Simulation summary

| crystal | space group | theory | result |
|---|---|---|---|
| intermetallic Ti2PtNiSn2 | R3m | MACE-MPA-0 (machine-learned potential) | unit-cell volume (hexagonal axes, 18 atoms) 339.7 Å³; volume per atom 18.87 Å³ |
| intermetallic Co2Al5 | P63/mmc | DFT (PBEsol) | volume of the unit cell (Z = 4) 377.2 Å³; volume per atom 13.47 Å³ |
| dirubidium chromate (Rb2CrO4) | Pnma | r2SCAN+rVV10 | conventional cell volume (28 atoms) 501.5 Å³ |
| indium aluminum gallium sulfide (In2AlGaS4) | C2 | r2SCAN meta-GGA | unit cell volume 395.9 Å³; number of atoms in the cell 16 |
| 2H-YCuO2 | P63/mmc | DFT-LDA | unit cell volume 116.5 Å³; number of atoms in the cell 8 |
| intermetallic Sc5ZrRh6 | Cmmm | DFT (PBEsol) | unit cell volume (Z = 2) 393.6 Å³ |
| intermetallic Pt4Cd3Al | I4/mmm | DFT (PBEsol) | unit cell volume 256.9 Å³; number of formula units Z 2 |
| Pb3ZnSTe3 | Amm2 | DFT (PBEsol) | unit cell volume 494.2 Å³; number of formula units Z 2; volume per atom 30.89 Å³ |
| yttrium gallium aluminum nitride (YGa2Al3N6) | Cm | DFT (PBEsol) | conventional cell volume (Z = 2) 284.8 Å³ |
| Sr2MgAu | P4/mmm | PET-OMat-S (machine-learned potential) | unit-cell volume (4 atoms) 129.6 Å³ |
| litharge (lead monoxide) | - | DFT-LDA | unit cell volume (4 atoms) 75.33 Å³ |
| intermetallic RhIrPt6 | P4/mmm | r2SCAN meta-GGA | cell volume V (Z = 1) 119.6 Å³ |
| Al3PSb2 | Pmm2 | r2SCAN meta-GGA | cell volume V (Z = 2) 314.1 Å³ |
| intermetallic MgAuZn2 | I-4m2 | DFT (PBEsol) | volume of the conventional unit cell 125.5 Å³; number of formula units Z 2 |
| intermetallic Eu2Cu2In | Immm | PET-OMat-S (machine-learned potential) | unit cell volume (10 atoms) 238.2 Å³ |
| K3Ni6Ge2P4 | Cm | DFT (PBEsol) | conventional cell volume 575.7 Å³; number of formula units Z 2; volume per atom 19.19 Å³ |
| indium(III) arsenide (InAs) | P42/mnm | HSE06 hybrid DFT | conventional cell volume 240.4 Å³; number of atoms in the cell 8; volume per atom 30.05 Å³ |
| lutetium molybdenum oxide (Lu2Mo4O15) | P21/c | r2SCAN+U | unit cell volume (Z = 2) 646.8 Å³; volume per atom 15.40 Å³ |
| thorium monoarsenide (ThAs) | Fm-3m | r2SCAN+rVV10 | volume of the unit cell 215.2 Å³; number of atoms in the cell 8 |
| strontium silver fluoride (SrAg2F8) | I-4 | r2SCAN meta-GGA | unit-cell volume 630.5 Å³; number of atoms in the cell 44 |
| intermetallic Pt2Al | P63/mmc | r2SCAN meta-GGA | unit cell volume 88.44 Å³; number of atoms in the cell 6; volume per atom 14.74 Å³ |
| intermetallic MgGa2 | C2/c | r2SCAN meta-GGA | volume of the unit cell 220.5 Å³; number of atoms in the cell 12 |
| hafnium zirconium molybdenum nitride (HfZrMo2N4) | P4/mmm | DFT (PBEsol) | volume of the unit cell (8 atoms) 85.86 Å³; volume per atom 10.73 Å³ |
| potassium indium telluride (KInTe2) | I4/mcm | r2SCAN meta-GGA | unit cell volume 563.4 Å³; number of formula units Z 4 |